DFT results

With optPBE-vdW, we obtain for ZrPd3 (Pm-3m) a unit cell volume (Z = 1) of 65.87 Å³.

With r2SCAN+rVV10, we obtain for Ce4SnSe3 (I4/mmm) a unit cell volume of 463.7 Å³ and a number of formula units Z of 2.

Calculations on Ti3CAs (Cmcm) with PET-MAD-S 1.6 (machine-learned potential) yield a unit cell volume (20 atoms) of 274.5 Å³ and a volume per atom of 13.72 Å³.

With DFT-r2SCAN, we obtain for hexagonal delafossite YCuO2 a unit cell volume (Z = 2) of 122.5 Å³ and a volume per atom of 15.31 Å³.